Calculated properties

CaDyScSe₄ (P2/m)
functional: first-order quasi-harmonic phonons in HSE06 (with r2SCAN's k-mesh correction)
mean atomic volume at 300 K from the HSE06 hybrid functional with lattice vibrations included: 27.66 Å³ per atom
HSE06 share of the thermal expansion from γ > 0 modes offset by γ < 0 modes at 300 K: 5 %